Calculated properties

r²SCAN predicts that TaNbGe (Fmmm, no. 69) has an avg. Bader charge (Ta) of 0.59 e, an avg. Bader charge (Nb) of 0.71 e and an avg. Bader charge (Ge) of -1.30 e.
GGA-PBEsol gives β-beryllium monoxide (+1.2% (100) biaxial strain) a lowest ω<sub>opt</sub>(Γ) (< 0 if imaginary) of 183.8 cm⁻¹, a Tr(κ<sub>L</sub>)/3 at 300 K of 192.1 W/m·K, a κ<sub>ph</sub>(300 K) perpendicular to the c axis of 152.1 W/m·K, a c-axis lattice thermal conductivity at 300 K of 272.1 W/m·K and a mean κ<sub>lat</sub> of the monoisotopic crystal at T = 300 K of 193.9 W/m·K. In the lab, unstrained BeO (P63mc) shows a thermal conductivity of 2.2 W/(cm K) (ceramic, 99.5% BeO). In the lab, unstrained BeO (beryllia, P63mc) shows a thermal conductivity of 260 W/(m K) (298 K). In the lab, unstrained BeO (bromellite, P63mc) shows a thermal conductivity of 370 W/(m K) (in the basal plane).
r2SCAN+rVV10 gives C<sub>4</sub>H<sub>13</sub>NO<sub>6</sub>P<sub>2</sub>Zn (P-1, no. 2) an energy above the hull (EAH) of 24 meV per atom, a cohesive energy per atom of 4.32 eV atom⁻¹ and a crystallographic density D<sub>x</sub> of 2.05 g/cm³.
EAM (force field) predicts that Co5Ni3Pt2 (Amm2) (+6.75% shear strain between [010] and [001]) has an E<sub>strain</sub> of 8.524 meV per atom and a shear stress τ of 3.549 GPa.
HSE06+D3 gives Ca<sub>5</sub>(BO<sub>3</sub>)<sub>3</sub>F (Cm, no. 8) a calculated band-gap energy of 6.2 eV.
r²SCAN gives LiAm<sub>2</sub>O<sub>3</sub> (Immm, no. 71) a Li–O nearest-neighbor distance of 1.87 Å and an Am–O nearest-neighbor distance of 2.41 Å.
r2SCAN+rVV10 gives Tl9YTe6 (I4/m) a zz component of the Y electric-field-gradient tensor in its principal axis system of -3.14 ×10²¹ V/m² and an EFG asymmetry parameter η at the Y site of 0.00.
r²SCAN predicts that Ti4AgAu (P4/mmm) has an average Bader volume of Ti of 13.6 Å^3, an average Bader volume of Ag of 22.1 Å^3 and an average Bader volume of Au of 23.0 Å^3.
HSE12s gives Ti<sub>3</sub>Sn (Pm-3m, no. 221) (-1.6% (001) biaxial strain) (remark: doubtful: the average over energy may be far from the value at the Fermi level itself, and can even change the other way) a DOS near E<sub>F</sub> (about ±0.2 eV) of 0.801 states/eV per atom.
r²SCAN predicts that beta-tantalum oxide nitride has a Frohlich constant for electrons of 1.07, a polaron binding energy E<sub>pol</sub> (electron) of 93 meV, an electron-polaron mass m<sub>pol</sub> of 1.1 m_0, a Fröhlich coupling constant α for holes of 1.49 and a h⁺ polaron binding energy of 130 meV.
GGA-PBEsol predicts that a thin film exposing the (010) face of dicopper tin trisulfide (Cu<sub>2</sub>SnS<sub>3</sub>) (~11 Å thick, indexed on the ordered crystal's axes, outermost S replaced by Te) has a calculated band-gap energy of 0.0 eV.
r²SCAN predicts that Rh<sub>6</sub>IrPd (P4/mmm, no. 123) has a product of resistivity and electron mean free path along the least favourable axis of 6.63 ×10⁻¹⁶ Ω m².
r²SCAN gives Pt<sub>2</sub>MnSi (Cmcm, no. 63) (remark: metallic, and in good metals electrons carry most of the heat) a ratio of bulk modulus to shear modulus of 2.84, a longitudinal sound velocity of 4.54 km s⁻¹, a shear-wave speed c<sub>s</sub> of 2.22 km s⁻¹, a mean acoustic wave velocity of 2.50 km s⁻¹, a Debye temperature (Θ<sub>D</sub>) of 302 K and a minimum lattice contribution to the thermal conductivity of 0.83 W/m·K.
r2SCAN+rVV10 predicts that amorphous Si77H12N11 at 2.251 g/cm³ (remark: a learned potential made the glass) has a Cahill-Pohl lower limit to the thermal conductivity at 300 K of 1.1 W/m·K, a Cahill minimum lattice thermal conductivity κ<sub>min</sub> at high temperature of 1.4 W/m·K, a speed of sound (longitudinal) of 7.49 km s⁻¹ and a shear-wave velocity V<sub>S</sub> of 4.36 km s⁻¹.
r2SCAN + SOC gives Ba<sub>2</sub>Cd<sub>2</sub>O<sub>2</sub>SeS (P3m1, no. 156) a VB spin splitting of 0.00 meV, a CB spin splitting of 0.00 meV and a conduction-band spin-splitting constant α of 0.09 eV Å.
r2SCAN+rVV10 predicts that (HNO<sub>3</sub>)(XeF<sub>2</sub>) (Pnma, no. 62) has a C11 of 32.6 GPa, a C12 of 9.3 GPa, a C13 of 7.2 GPa, a C22 of 28.6 GPa, a C23 of 6.9 GPa and a C33 of 32.8 GPa.
r²SCAN predicts that the (01-12) face of cadmium carbodiimide (CdCN<sub>2</sub>) (R-3m, no. 166) has a surface ionization potential (IP) of 5.0 eV.
r²SCAN gives Y<sub>3</sub>InS<sub>6</sub> (Cmc2<sub>1</sub>, no. 36) a zz component of the In electric-field-gradient tensor in its principal axis system of -7.78 ×10²¹ V/m², an EFG asymmetry parameter η at the In site of 0.39, an In quadrupolar coupling constant C<sub>Q</sub> (absolute value) of 145 MHz and a highest NQR transition frequency for In of 23.9 MHz.
DFT-LDA predicts that SrOBr (C2/m, no. 12) (pressure: 3 GPa) has a lowest ω<sub>opt</sub>(Γ) (< 0 if imaginary) of 89.70 cm⁻¹.
r2SCAN+rVV10+SOC predicts that a P-on-As substitution (P<sub>As</sub>) in a sheet of Ni<sub>5</sub>AsTe<sub>2</sub> (1/4 substitution) has a substitutional energy of -0.7 eV.
HSE06 + SOC predicts that holes in BeSnSb2 (I-42d) has a largest ratio of power factor to scattering time at 300 K of 4.4 ×10¹⁰ W/(m K² s), a largest ratio of power factor to scattering time at 600 K of 14 ×10¹⁰ W/(m K² s) and a largest ratio of power factor to scattering time at 900 K of 30 ×10¹⁰ W/(m K² s).
r²SCAN predicts that Fr<sub>2</sub>Cd<sub>2</sub>O<sub>3</sub> (C2/m, no. 12) has a 4d-projected electron count per Cd site in the occupied bands of 10, a centroid of the occupied Cd 4d PDOS (E<sub>VBM</sub> = 0) of -6.89 eV, a 2p-projected electron count per O site in the occupied bands of 5.3 and a centroid of the occupied O 2p PDOS (E<sub>VBM</sub> = 0) of -1.28 eV.
r²SCAN gives K<sub>4</sub>TlY<sub>3</sub>O<sub>8</sub> (R-3m, no. 166) a 4d-projected electron count per Y site in the occupied bands of 1.2, a centroid of the occupied Y 4d PDOS (E<sub>VBM</sub> = 0) of -1.78 eV, a 2p-projected electron count per O site in the occupied bands of 5.0 and a centroid of the occupied O 2p PDOS (E<sub>VBM</sub> = 0) of -1.19 eV.
r2SCAN + SOC gives hole-type charge carriers in MgZn<sub>2</sub>Se<sub>3</sub> (Cc, no. 9) a Seebeck coefficient (1e+18 cm⁻³ doping, 300 K) of 531 μV/K, a Seebeck coefficient (1e+19 cm⁻³ doping, 300 K) of 335 μV/K, a Seebeck coefficient (1e+20 cm⁻³ doping, 300 K) of 156 μV/K and a Seebeck coefficient (1e+21 cm⁻³ doping, 300 K) of 54 μV/K.
r²SCAN predicts that the (2 0 -1) face of La<sub>2</sub>Ni<sub>5</sub>B<sub>4</sub> (C2/m, no. 12) (B termination above La) has a vacuum work function of 3.4 eV.
r²SCAN gives La<sub>5</sub>Ni<sub>2</sub>Sb (I4/mcm, no. 140) a volume per atom of 28 Å³ per atom.
r²SCAN predicts that Ru<sub>2</sub>AuZn<sub>9</sub> (P4/mmm, no. 123) has an average Bader volume of Ru of 17.3 Å^3, an average Bader volume of Au of 20.6 Å^3 and an average Bader volume of Zn of 12.4 Å^3.
r²SCAN gives Ba<sub>5</sub>NbN<sub>5</sub> (Pbcm, no. 57) a volume per atom of 22 Å³ per atom.
r2SCAN+rVV10 predicts that the (001) surface of GaClF2 (P-1) has a surface semi-local DFT ionization potential (IP) of 8.16 eV and a surface semilocal EA of 4.59 eV.
r2SCAN shifted to the HSE06 gap predicts that La<sub>2</sub>SnS<sub>5</sub> (Pbam, no. 55) has a calculated optical absorption onset relative to E<sub>g</sub> of 0.18 eV, a direct absorption onset at α = 10 μm⁻¹ of 2.37 eV, an optical absorption coefficient for vertical transitions at a wavelength of 589 nm of 7.5 per μm and an ideal solar cell efficiency for a 0.5 μm thick absorber with direct absorption only of 16.0 %.
r2SCAN with HSE06 band edges predicts that Mg on In's site in YInF6 (Fm-3m) (remark: further charges may be stable) has a number of unpaired electrons in the 0 charge state of 1 and a number of unpaired electrons in the -1 charge state of 0.00.
r2SCAN+rVV10 shifted to the HSE06 gap gives LiBa2LaTe4 (P2/m) a calculated optical absorption onset relative to E<sub>g</sub> of 0.76 eV, a direct absorption onset at α = 10 μm⁻¹ of 2.55 eV, an optical absorption coefficient for vertical transitions at a wavelength of 589 nm of 0.15 per μm and an ideal solar cell efficiency for a 0.5 μm thick absorber with direct absorption only of 11.8 %.